[DFT (r2SCAN)] ReMgO3 (space group No. 161): density = 8.03 g/cm³, energy above competing phases = 121 meV/atom, cohesive energy = 5.61 eV/atom
[DFT (PBE)] RuCaSi (space group No. 129): density = 4.62 g/cm³, energy above competing phases = -55 meV/atom, cohesive energy = 5.06 eV/atom, states at Fermi level = 0.35 per eV per atom
[DFT (r2SCAN)] Ga2MgCa2N4 (space group No. 8): density = 4.11 g/cm³, cohesive energy = 4.23 eV/atom
[DFT (r2SCAN)] Ba2ZnSe3 (space group Pnma): density = 5.31 g/cm³, energy above competing phases = -5 meV/atom, cohesive energy = 4.07 eV/atom
[DFT (r2SCAN)] Cu4NaS4 (space group No. 164): density = 4.46 g/cm³, energy above competing phases = 8 meV/atom, cohesive energy = 3.64 eV/atom, states at Fermi level = 0.24 per eV per atom
[DFT (r2SCAN)] Al3Co8Fe5 (space group No. 221): density = 7.59 g/cm³, energy above competing phases = -1 meV/atom, cohesive energy = 4.85 eV/atom, states at Fermi level = 0.18 per eV per atom
[r2SCAN+rVV10] ordered Rb0.5K0.5I (space group No. 166): density = 3.43 g/cm³, energy above competing phases = 1 meV/atom, cohesive energy = 2.87 eV/atom
[DFT (r2SCAN)] orthorhombic perovskite lutetium cobaltite: density = 9.44 g/cm³, cohesive energy = 6.10 eV/atom
[r2SCAN+rVV10] ThBi2O4Se (space group No. 123): density = 9.63 g/cm³, energy above competing phases = 36 meV/atom, cohesive energy = 5.46 eV/atom
[DFT (PBEsol)] Pd3AgMg4Sb4 (space group No. 215): density = 6.667 g/cm³, mean distance to the nearest neighbour = 2.724 Å, lattice constant a = 6.316 Å, mean distance from Pd to its 8 nearest neighbours = 2.719 Å, mean distance from Ag to its 8 nearest neighbours = 2.784 Å
[r2SCAN+rVV10] AcSn2Br7 (space group P21/m): density = 5.33 g/cm³, energy above competing phases = 26 meV/atom, cohesive energy = 3.55 eV/atom
[DFT (r2SCAN)] NbTiSbO6 (space group No. 2): density = 5.37 g/cm³, energy above competing phases = 7 meV/atom, cohesive energy = 6.05 eV/atom